Computed values

crystal, space group, case, method, remark, result, measured
hexagonal YPt₂Sn, No. 194, -, r2SCAN, -, Tc assuming an effective Coulomb repulsion μ* of 0.10 0.11 K; Tc assuming an effective Coulomb repulsion μ* of 0.16 0.00 K, -
orthorhombic Cu₃SbS₃, No. 19, -, r2SCAN+SOC, "The undoped crystal's own electrons and holes change the coefficient by 10 μV/K or more up to 10¹⁸ per cm³ at 900 K, and the second set's often at heavier doping and lower temperature too. Those values hang on the gap, and on giving electrons and holes the same relaxation time. r2SCAN usually makes a gap too narrow. HSE06 gives these bands a gap of 1.93 eV", 600 K thermoelectric power (TEP) without doping -323 μV/K; 900 K thermoelectric power (TEP) without doping -298 μV/K, -
orthorhombic Rb₃FeBr₅, No. 72, -, r2SCAN+U+rVV10, -, average volume per atom 34.1 A^3/atom, -
monoclinic Na₃BiCr₂S₆, No. 12, -, r2SCAN, -, saturation magnetic polarisation Js 0.29 T, -
orthorhombic Nb₅Ni, No. 65, under 20 GPa, r2SCAN, -, calculated E_gap 0.00 eV, -
CuTaF6, R-3, -, r2SCAN+SOC, -, valence-band spin splitting Δv 0.00 meV; valence-band spin-splitting constant 0.00 eV Å; spin splitting ΔCB 0.00 meV; conduction-band spin-splitting coefficient α 0.00 eV Å, -
Na3Cu3As2, R-3m, -, r2SCAN, -, occupation n_3d per Cu atom 9.8; occupied Cu 3d band center relative to the valence band maximum -2.71 eV; occupation n_4s per As atom 1.7; occupied As 4s band center relative to the valence band maximum -10.72 eV; occupation n_4p per As atom 4.4; occupied As 4p band center relative to the valence band maximum -2.54 eV, -
tetragonal Co₂Fe, No. 140, -, PBEsol+DMFT, -, calculated E_gap 0.00 eV, -
tetragonal Ga₂SiSe, No. 122, Seᵢ, HSE06, further charges may be stable, (0/2-) thermodynamic transition level above the valence band edge 1.61 eV; (0/2-) thermodynamic transition level below the conduction band edge 0.14 eV, -
rhombohedral TlCu₃Te₃, No. 148, -, r2SCAN+rVV10, -, Fermi-level density of states g(EF) in the presence of SOC 0.63 per eV per atom, -
monoclinic MgHgAu₄O₈, No. 13, -, r2SCAN, -, formation energy -0.62 eV/atom, -
triclinic AlP₃N₃HBr₄Cl₆, No. 2, -, r2SCAN+rVV10 shifted to the HSE06 gap, -, long-wavelength index of refraction 1.74; high-frequency dielectric constant 3.04; refractive index at 589 nm 1.77; optical birefringence (λ → ∞) 0.068; Δn at 589 nm 0.076; νd 39, -
zeolite ABW-type LiZnAsO₄·H₂O, -, -, r2SCAN, -, ω_max 3704 cm^-1; highest LO phonon frequency at Γ 3704 cm^-1; average phonon wavenumber 649 cm^-1; Debye characteristic temperature from the first moment of the phonon spectrum 1245 K; largest gap in the vibrational density of states (VDOS) 1952 cm^-1; zero-point vibrational energy 120.7 meV atom⁻¹, -
Sc2Se3, C2/c, at 300 K, r2SCAN, -, median mean free path Λ of thermal energy carriers 38 nm; median speed of heat-carrying phonons 2.4 km/s; median relaxation time of heat-carrying phonons 14 ps, -
CsMgPO4, P21/c, -, r2SCAN, -, relative change in cell parameter a (%) for a relative volume change of 1% 0.15; percentage b-axis strain at 1% volumetric strain 0.62; % change in c per 1% change in cell volume 0.25, -
YSc2N3, P-3m1, "Ho on Y's site, in the growth that favours it most", r2SCAN with HSE06 band edges, -, ΔEf(q = 0) with the Fermi energy at the VBM 0.01 eV, -
Mn2OF3, Amm2, -, r2SCAN+U, -, calculated E_gap 0.00 eV, -
Y4Ag2GaAl, R-3m, -, r2SCAN, "metallic, and in good metals electrons carry most of the heat", ratio of bulk modulus to shear modulus 2.09; longitudinal elastic wave velocity (vl) 4.47 km/s; transverse wave speed cT 2.42 km/s; average acoustic velocity 2.70 km/s; Debye temperature TD 279 K; lower limit of lattice thermal conductivity 0.63 W m⁻¹ K⁻¹, -
trigonal Rb₃Sr(BO₃)₂, No. 164, -, HSE06, -, highest O on-site moment magnitude within atom-centered spheres 0.12 μB, -
tetragonal ScPdPt₂, No. 123, -, r2SCAN, -, absorptive part ε2 of the interband dielectric function averaged from 800 to 2500 nm 19, -
hexagonal Sc₄SnGeC₂, No. 187, -, r2SCAN, -, Fermi-level density of states g(EF) in the presence of SOC 0.22 per eV per atom, -
MgHgSn2As4, I-4, "Sn vacancy, site 2d at 0 0.5 0.75", r2SCAN+rVV10 with HSE06 band edges, -, ZPL energy for electron capture by the +2 charge state 0.26 eV; reorganization energy for electron capture by the q = +2 defect 0.50 eV; average vibrational quantum for electron capture by a centre of charge +2 13 meV; lower-bound Huang-Rhys factor for capture of an electron by the defect with charge +2 39.6; classical CC-diagram barrier to nonradiative electron trapping by a defect of charge +2 0.03 eV, -
triclinic Hg(PF₆)Br, No. 1, -, HSE06, -, calculated E_gap 3.24 eV, -
monoclinic GdInBr₆(001) slab, No. 5, -, r2SCAN+rVV10, -, γ_surf 0.09 J m-2, -
BaCu2Al3, P6/mmm, -, r2SCAN, -, formation energy -0.24 eV/atom, -
MnPt2, Immm, -, r2SCAN, not the ground state, softest optical mode frequency at q = 0 (negative if unstable) 85.16 cm^-1, -
rhombohedral Sc₅N₄, No. 166, -, r2SCAN, -, Fermi-level density of states 0.28 per eV per atom, -
triclinic C₅H₁₁NO₅S, No. 2, -, r2SCAN+rVV10, -, stiffness matrix element C45 -2.2 GPa; stiffness matrix element C46 -0.3 GPa; stiffness matrix element C56 0.9 GPa, -
CoAl6Ge2, P-62m, "(10-10) surface, 17.2 Å film", r2SCAN+rVV10, -, calculated E_gap 0.00 eV, -
orthorhombic ScSI, No. 59, r2SCAN+rVV10 optimized structure, PBE0, -, calculated minimum direct energy gap 3.43 eV, -
Na2ZnGe2Se6, I4/mcm, -, r2SCAN+rVV10, -, average phonon frequency of the Na atoms 116 cm^-1; average phonon frequency of the Zn atoms 139 cm^-1; average phonon frequency of the Ge atoms 204 cm^-1; average phonon frequency of the Se atoms 137 cm^-1, -
CrB-type niobium monoboride, -, -, r2SCAN, -, ω_max 661 cm^-1; average phonon wavenumber 397 cm^-1; Debye characteristic temperature from the first moment of the phonon spectrum 761 K; largest gap in the vibrational density of states (VDOS) 161 cm^-1; zero-point vibrational energy 73.8 meV atom⁻¹; specific heat at constant volume at 298 K 0.351 J g⁻¹ K⁻¹, "Debye temperature = 566 K (calorimetric, traces of Nb3B2, low-temperature specific heat)"